First-principles data

Calculations on ScAlSi2 in P-3m1 with SevenNet-l3i5 (machine-learned potential) yield a cell volume of 146.3 Å³ and a number of atoms in the cell of 8.
With GGA-PBEsol, we obtain for orthorhombic perovskite SrHfO3 in Pnma a conventional cell volume (20 atoms) of 268.3 Å³.
With EAM (force field), we obtain for TiCu3 in Pm-3m a unit cell volume of 52.83 Å³ and a number of atoms in the cell of 4.
Calculations on Lu3TaO7 in P-1 with r²SCAN yield a cell volume (Z = 2) of 279.4 Å³.
Calculations on pyrite FeS2 in Pa-3 with GGA-PBEsol yield a volume of the conventional unit cell (12 atoms) of 151.1 Å³ and a volume per atom of 12.59 Å³.
Calculations on Ti4InN2S in P-6m2 with GGA-PBEsol yield a cell volume V of 103.3 Å³, a number of atoms in the cell of 8 and a volume per atom of 12.91 Å³.
Calculations on HfWN2 in P-6m2 with vdW-DF-cx yield a cell volume V (4 atoms) of 43.26 Å³.
With r²SCANh, we obtain for Y27SnN26 in Fm-3m a unit cell volume of 3262 Å³ and a number of atoms in the cell of 216.
With r²SCAN+rVV10, we obtain for LiRaCl3 in Pm-3m a unit-cell volume (5 atoms) of 116.9 Å³ and a volume per atom of 23.37 Å³.
Calculations on USiSe in I4/mmm with PET-OMat-S (machine-learned potential) yield a unit cell volume (Z = 4) of 249.5 Å³.
With r²SCAN, we obtain for Co6Ga2Se7S2 in F222 a volume of the conventional unit cell (68 atoms) of 1458 Å³.
With GGA-PBEsol, we obtain for LiH in Fm-3m (remark: doubtful) a cell volume V (Z = 4) of 64.04 Å³.
With GGA-PBE, we obtain for Te3SeO12 in P-1 a volume of the unit cell of 190.6 Å³ and a number of formula units Z of 1.
With r²SCAN, we obtain for Zr3Ti3Ga2Si in P-62m a cell volume V (Z = 1) of 164.3 Å³ and a volume per atom of 18.26 Å³.
Calculations on WC-type ZrSe with OFR2 yield a volume of the unit cell of 39.42 Å³ and a number of formula units Z of 1.
Calculations on AlP in P63/mmc with optB88-vdW yield a cell volume (4 atoms) of 104.9 Å³ and a volume per atom of 26.22 Å³.
With GGA-PBEsol, we obtain for LaInGa in P-6m2 a volume of the unit cell (Z = 1) of 77.14 Å³.
Calculations on CsCa3SiAs in P4/nmm with r²SCAN yield a cell volume (12 atoms) of 397.0 Å³ and a volume per atom of 33.08 Å³.
Calculations on Nb7Te12 in C2/m with r²SCAN+rVV10 yield a unit cell volume of 1001 Å³ and a number of atoms in the cell of 38.
Calculations on Pd3BiSbSe2 in C2/m with RPBE yield a unit cell volume (Z = 4) of 637.3 Å³.
With GGA-PBE, we obtain for cubic TaN a unit cell volume of 86.16 Å³ and a number of formula units Z of 4.
With r²SCAN+rVV10, we obtain for defect chalcopyrite ZnAl2Te4 a cell volume V of 425.7 Å³ and a number of atoms in the cell of 14.
Calculations on TiSiO4 in I-4m2 with rigid-ion Morse (force field) yield a conventional cell volume (12 atoms) of 122.1 Å³.
With r²SCAN, we obtain for CdPb2Se3 in P-3m1 a conventional cell volume (6 atoms) of 163.0 Å³.
With SCAN+rVV10, we obtain for LaPtIrP2 in I-4m2 a volume of the unit cell (10 atoms) of 174.9 Å³ and a volume per atom of 17.49 Å³.
Calculations on RbKMg2BiSb in Aem2 with SevenNet-0 (machine-learned potential) yield a cell volume (Z = 8) of 1711 Å³ and a volume per atom of 35.65 Å³.
With r²SCAN, we obtain for ScPdCuAu in I-4m2 a unit cell volume of 125.9 Å³, a number of atoms in the cell of 8 and a volume per atom of 15.74 Å³.
With r²SCAN+D3(BJ)-ATM, we obtain for ordered Sn0.25Ge0.5Si0.25S2 in P-4 a volume of the unit cell (12 atoms) of 288.8 Å³.
With r²SCAN+D4, we obtain for ordered In0.75Al0.25As in R3m a unit-cell volume (hexagonal axes, 24 atoms) of 641.8 Å³.
Calculations on BaCaBiBr in R-3m with r²SCAN yield a unit cell volume (hexagonal axes, Z = 6) of 956.7 Å³.
With GGA-PBEsol, we obtain for Ba4Al6O12Te in I-43m a cell volume of 880.7 Å³, a number of formula units Z of 2 and a volume per atom of 19.15 Å³.
Calculations on LiInI4 in R-3m with optB88-vdW yield a unit-cell volume (hexagonal axes, Z = 6) of 1255 Å³.